Calculated properties

At the PBEsol+U level, zinc-blende CdTe (F-43m) shows a unit-cell volume (Z = 4) of 274.2 Å³.

At the r²SCAN level, Be7Sn8BiAs16 (No. 82) shows a unit-cell volume (64 atoms) of 1501 Å³.